Calculated properties

Ag2TaNbO6 (space group P2_12_12) by r2SCAN meta-GGA => ΔHf -2.15 eV per atom
La2Pt9Ga16 (space group Immm) by r2SCAN meta-GGA => Vzz(La) -7.08 ×10²¹ V/m², electric field gradient asymmetry η at the lanthanum nucleus 0.36, La quadrupolar coupling magnitude 35.3 MHz, highest pure quadrupole resonance frequency of lanthanum 7.46 MHz
Ag13Ga5 (space group Pm) by r2SCAN meta-GGA => electron occupation of the 4d subshell per silver atom 9.8, centre of gravity of the occupied Ag 4d states with respect to the Fermi energy -5.17 eV, electron occupation of the 4s subshell per gallium atom 1.4, centre of gravity of the occupied Ga 4s states with respect to the Fermi energy -6.57 eV, electron occupation of the 4p subshell per gallium atom 2.5, centre of gravity of the occupied Ga 4p states with respect to the Fermi energy -3.64 eV
RuPt (space group P4/nmm), Zn_Pt, 1 in 16 by r2SCAN+rVV10 => substitution energy E_sub -0.40 eV
CuTaNbS4 (space group P3m1) by r2SCAN+rVV10 => electron occupation of the 3d subshell per copper atom 9.7, centre of gravity of the occupied Cu 3d states with respect to the Fermi energy -2.78 eV, electron occupation of the 5d subshell per tantalum atom 3.9, electron occupation of the 4d subshell per niobium atom 4.2, centre of gravity of the occupied Nb 4d states with respect to the Fermi energy -3.08 eV, electron occupation of the 3p subshell per sulfur atom 4.5
ScPt6Cd (space group P4/mmm) by SCAN+rVV10 => density of states within about 0.2 eV of the Fermi energy 0.710 states/eV per atom
Sr2CuO2Cl2 (space group I4/mmm) by r2SCAN meta-GGA => average vibrational frequency of the strontium atoms 134 cm⁻¹, average vibrational frequency of the copper atoms 207 cm⁻¹, average vibrational frequency of the oxygen atoms 354 cm⁻¹, average vibrational frequency of the chlorine atoms 159 cm⁻¹
R-3m Bi(01-12) on P21/c La2SiO5(100) by r2SCAN+rVV10 (remark: this method failed a lab check: work of separation) => work of separation W_sep 0.501 J/m2
SrTaON2 (space group C2/m) by r2SCAN meta-GGA => Bader partial charge averaged over Sr sites 1.57 e, Bader partial charge averaged over Ta sites 2.60 e, Bader partial charge averaged over O sites -1.33 e, Bader partial charge averaged over N sites -1.42 e
inverse spinel CoFe2O4 (space group Imma) by r2SCAN+U => calculated density 5.26 g/cm3, energy relative to the most stable decomposition products -31 meV/atom; vs experiment: CoFe2O4 (Fd-3m): density = 5.23 g/cm³
Co4Al3Si (space group P4/mmm), at 5 GPa by PET-OMat-S (machine-learned potential) => V/N 11.1 Å³/atom
CuGa2 on top of 6H-SiC(0001) by r2SCAN with HSE06 band edges (remark: this method failed its lab check) => electron injection barrier 1.20 eV, hole injection barrier 1.71 eV
PdAu3In (space group Cmcm) by r2SCAN meta-GGA => modulus of rigidity 29.8 GPa, E 83.5 GPa, Poisson coefficient 0.40, calculated density 15.4 g/cm3, B 141 GPa, AU 1.7
Ag3Al (space group Pmmn) by DFT (PBEsol) => ΔHf -0.10 eV per atom
Pd3Ag6Au2 (space group P-1) by r2SCAN meta-GGA => worst-axis resistivity scaling figure of merit ρ0 × λ 17.4 ×10⁻¹⁶ Ω m²
NaGeSbO5 (space group Pna2_1) by r2SCAN meta-GGA => distance to the convex hull 37 meV/atom, cohesive energy 4.49 eV per atom, calculated density 4.39 g/cm3, formation energy per atom including spin-orbit coupling -1.775 eV per atom
WTiTe4 (space group Cmm2) by r2SCAN+rVV10 => density of states within about 0.2 eV of the Fermi energy 0.522 states/eV per atom
Ti3Ir2AgGaAl2 (space group Amm2) by DFT-LDA (remark: doubtful: it includes the strain energy of another functional's geometry) => ΔHf -0.64 eV per atom
Tl2(SeO3)3 (space group P2_1/c) by r2SCAN+rVV10 => theoretical Eg (direct) 2.82 eV, theoretical band-gap energy (incl. SOC) 2.81 eV
C18H14N8 (space group P-1) by r2SCAN+rVV10 => electron effective mass mn* (density of states) 6.0 m0, electron effective density of states (Nc) at room temperature 3.6e+20 cm⁻³, energy separation to the next conduction band 0.22 eV, hole effective mass 16 m0, density-of-states mass md* for holes 13 m0, valence band effective density of states Nv at room temperature 1.2e+21 cm⁻³
Sm4O4Se3 (space group Amm2), electrons by r2SCAN with spin–orbit coupling => maximum PF/τ at room temperature 18 ×10¹⁰ W/(m K² s), maximum PF/τ at 600 K 47 ×10¹⁰ W/(m K² s), maximum PF/τ at 900 K 77 ×10¹⁰ W/(m K² s)
CaNbBi2O8 (space group Cmmm) by MVS => density of states within about 0.4 eV of the Fermi energy 0.152 states/eV per atom
Na2GeO3 (space group Cmc2_1) by DFT (PBEsol) => ΔHf -1.82 eV per atom
Sc4FeRu3 (space group I4/mmm) by r2SCAN meta-GGA => ΔHf -0.43 eV per atom
Zr5BiP2 (space group I4/mcm) by r2SCAN meta-GGA => lightness in the CIE L*a*b* color space 75, CIELAB red-green coordinate a* 2, CIE b* 7, CIELAB chroma 7
Ba2Ru3O10 (space group C2/m) by r2SCAN meta-GGA => modulus of rigidity 52.6 GPa, E 137 GPa
Si3Ge7 (space group I-4m2), +2.4% uniaxial strain along [100] by DFT (PBEsol) => V/N 22.2 Å³/atom
Hf2Zn3Al (space group P6_3/mmc) by r2SCAN meta-GGA => Vzz(Hf) 0.63 ×10²¹ V/m², electric field gradient asymmetry η at the hafnium nucleus 0.00, Hf quadrupolar coupling magnitude 51.7 MHz, highest pure quadrupole resonance frequency of hafnium 11.1 MHz, Vzz(Zn) 3.56 ×10²¹ V/m², electric field gradient asymmetry η at the zinc nucleus 0.20
α-P3N5 (space group C2/c) by r2SCAN meta-GGA => specific heat cv at 298 K 0.658 J g⁻¹ K⁻¹
3R-InSe, -3% uniaxial strain along [1-100] by DFT-LDA => lowest zone-center optical phonon frequency (negative if imaginary) 39.49 cm⁻¹
C4H8N10O8 (space group P-1), -1.6% biaxial strain in the (010) plane by r2SCAN+rVV10 (remark: doubtful) => electron band mass 4.30 m0
Sr10Co2Fe3Mo5O30 (space group P-1) by r2SCAN+U => me* (13° from [111]) 2.9 m0, me* (20° from [1−10]) 5.7 m0, me* at 20° from the ab-plane normal 17 m0